Computed values

When Al2PAs (Pm) is calculated with PET-OMat-S+D3(BJ) (machine-learned potential), the conventional cell volume is 257.5 Å³ and the number of formula units Z is 3.
We ran DFT (r2SCAN) on Ge6XeO12 (I-43m) and found that its volume of the conventional unit cell is 718.2 Å³, its number of atoms in the cell is 38 and its volume per atom is 18.90 Å³.
When Ag2ZnSiSTe3 (Cm) is calculated with PET-OMAD-S (machine-learned potential), the unit cell volume is 426.5 Å³, the number of formula units Z is 2 and the volume per atom is 26.66 Å³.
We ran DFT-PBEsol on Ta2NbWRu4 (P4mm) and found that its unit-cell volume (8 atoms) is 122.6 Å³ and its volume per atom is 15.32 Å³.
We ran SCAN on K2SBr3Cl3 (Fmm2) and found that its unit cell volume is 1002 Å³, its number of atoms in the cell is 36 and its volume per atom is 27.84 Å³.
When AgGaTe2 (I-42d) is calculated with DFT (r2SCAN), the unit-cell volume is 491.5 Å³ and the number of formula units Z is 4.
We ran PBEsol+U on CsCrS2O8 (P-3) and found that its cell volume is 171.0 Å³ and its number of atoms in the cell is 12.
When Hg2Cd3S4Cl2 (Cm) is calculated with r2SCAN+rVV10, the unit-cell volume (22 atoms) is 587.8 Å³.